## Na₂MgTe₂ (No. 72)
r²SCAN+rVV10 results
effective mass of electrons along the crystallographic a axis: 0.21 mₑ
electron effective mass along [001]: 0.22 mₑ
electron mass parallel to the b-axis: 0.26 mₑ